Computed values

| formula | space group | system | functional | r2SCAN+G0W0 band gap with SOC [eV] | exchange splitting of the conduction band edge from G0W0 on top of r2SCAN including spin-orbit coupling [eV] | position of the lowest empty d state relative to the CBM from r²SCAN-based G₀W₀ with spin-orbit coupling [eV] |
|---|---|---|---|---|---|---|
| MgVO3 | Cmcm | start: r²SCAN | spin-polarised G0W0@r²SCAN (with r²SCAN+U's spin-orbit coupling added) | 3.59 | 0.00 | 0.00 |